Computed values

Calculations on AlCa3Sb3 (Pnma, no. 62) with r2SCAN yield a cell volume of 830.8 Å³, a number of formula units Z of 4 and a volume per atom of 29.67 Å³.

With r2SCAN, we obtain for Nb2ZrEu2O10 (I41/a, no. 88) a unit cell volume (120 atoms) of 1494 Å³.

With PBEsol, we obtain for Hg4CdS5 (Imm2, no. 44) a unit cell volume (20 atoms) of 507.6 Å³.

With r2SCAN, we obtain for Fe2MnS4 (I-4, no. 82) a conventional cell volume of 298.1 Å³ and a number of formula units Z of 2.

Calculations on Ni2RhSc3Ge3 (Amm2, no. 38) with r2SCAN yield a volume of the conventional unit cell of 283.1 Å³, a number of atoms in the cell of 18 and a volume per atom of 15.73 Å³.

With r2SCAN+rVV10, we obtain for AlCd2Mg4LiTe8 (I-4m2, no. 119) a conventional cell volume (Z = 2) of 1045 Å³ and a volume per atom of 32.65 Å³.

Calculations on rock-salt CdS (Fm-3m, no. 225) with r2SCAN+SOC yield a cell volume of 162.7 Å³ and a number of formula units Z of 4.

Calculations on VMnCsF6 (P312, no. 149) with r2SCAN yield a unit cell volume (9 atoms) of 168.1 Å³.

Calculations on Lu3NbN4 (Cmmm) with HSE06 yield a unit cell volume of 198.4 Å³, a number of atoms in the cell of 16 and a volume per atom of 12.40 Å³.

With MS2, we obtain for Zn4YMg (P6/mmm, no. 191) a unit-cell volume of 107.3 Å³ and a number of formula units Z of 1.

With PBEsol, we obtain for Heusler SnTiPd2 a volume of the conventional unit cell of 259.5 Å³ and a number of formula units Z of 4.

Calculations on rock-salt BaS (Fm-3m, no. 225) with rVV10 yield a volume of the unit cell of 264.6 Å³, a number of formula units Z of 4 and a volume per atom of 33.08 Å³.

Calculations on TiZr2S3Se3 (P3m1, no. 156) with optB88-vdW yield a volume of the unit cell (Z = 1) of 208.3 Å³ and a volume per atom of 23.15 Å³.

With MACE-MPA-0 (machine-learned potential), we obtain for TaB (P21/m) a unit-cell volume of 45.37 Å³, a number of formula units Z of 2 and a volume per atom of 11.34 Å³.

With r2SCAN, we obtain for AuAg3La4 (Pm, no. 6) a cell volume V (8 atoms) of 227.0 Å³.

Calculations on Pd3Au4FeMn (Cm, no. 8) with PET-OMat-S (machine-learned potential) yield a cell volume V (18 atoms) of 289.3 Å³.

Calculations on Ca3SiO (Imma, no. 74) with HSE06 yield a unit cell volume of 416.5 Å³ and a number of formula units Z of 4.

Calculations on hexagonal delafossite ScCuO2 with PBEsol yield a unit cell volume of 100.2 Å³ and a number of formula units Z of 2.

Calculations on zircon-type VYO4 with PET-OMAD-S (machine-learned potential) yield a cell volume V of 315.2 Å³ and a number of formula units Z of 4.

Calculations on Al4BN4As (R3m, no. 160) with r2SCAN+rVV10 yield a conventional cell volume (hexagonal axes, Z = 3) of 350.8 Å³.

Calculations on InBi2S4I (C2/m, no. 12) with r2SCAN+rVV10 yield a volume of the unit cell of 423.4 Å³, a number of formula units Z of 2 and a volume per atom of 26.46 Å³.

Calculations on WSnPtTe6 (P3m1, no. 156) with rev-vdW-DF2 yield a volume of the conventional unit cell (9 atoms) of 247.7 Å³.

With PET-OMat-S (machine-learned potential), we obtain for CrV3 (Immm, no. 71) a unit cell volume of 103.2 Å³, a number of formula units Z of 2 and a volume per atom of 12.90 Å³.

Calculations on CaMgCoSnS4 (P21/m) with r2SCAN yield a volume of the conventional unit cell of 366.9 Å³, a number of atoms in the cell of 16 and a volume per atom of 22.93 Å³.

With PBEsol, we obtain for TiSi4C5 (Imm2, no. 44) a unit cell volume of 216.9 Å³, a number of atoms in the cell of 20 and a volume per atom of 10.84 Å³.

With PBEsol, we obtain for Sn2Ni2Sb (P21/m, no. 11) a cell volume V (10 atoms) of 185.0 Å³.

With r2SCAN+U, we obtain for Ti2W3O13 (C2221) a unit cell volume of 959.0 Å³ and a number of formula units Z of 4.

Calculations on nevskite (BiSe) (P-3m1) with rev-vdW-DF2 yield a cell volume V of 360.5 Å³, a number of formula units Z of 6 and a volume per atom of 30.04 Å³.

With r2SCAN, we obtain for Ta2TiGe2 (P4/mbm, no. 127) a unit cell volume of 162.3 Å³ and a number of formula units Z of 2.

Calculations on Pb3Zn2Se2Te3 (R3m) with r2SCAN yield a unit cell volume (hexagonal axes) of 902.4 Å³ and a number of formula units Z of 3.

Calculations on Sn2SSe (P21/c, no. 14) with LDA yield a unit-cell volume of 391.0 Å³ and a number of atoms in the cell of 16.

With r2SCAN, we obtain for Zn8Ir2Ni (Immm, no. 71) a cell volume of 304.5 Å³, a number of formula units Z of 2 and a volume per atom of 13.84 Å³.